Q: What does HSE give for Al vacancy in Ga3AlO6 in R-3?
A: The ZPL energy for electron capture by the -2 charge state is 3.25 eV, the Franck–Condon relaxation energy on electron trapping by the -2 charge state is 1.37 eV, the mean phonon energy E_ph for capture of an electron by the -2 charge state is 61 meV, the lower bound to the Huang-Rhys S factor for electron capture at a centre in charge state -2 is 22.7, the classical nonradiative multiphonon (NMP) barrier for electron capture in charge state -2 is 0.64 eV and the luminescence peak if a centre of charge -2 captures an electron radiatively is 1.87 eV.

Q: What does sX-LDA give for In2Cu2BiSb in P-4m2 (at 4 GPa)?
A: The calculated bandgap energy is 0.00 eV.

Q: What does r2SCAN+rVV10 give for Ba4Sb4Se11 in No. 58?
A: The mass per unit volume is 5.50 g/cm^3, the formation energy ΔE_cp relative to the most competing phases is -4 meV per atom and the E_coh is 3.85 eV per atom.

Task: estimate the r2SCAN+rVV10 result for AlBa2LiS4 in No. 11.
Answer: elastic constant C46 -3.7 GPa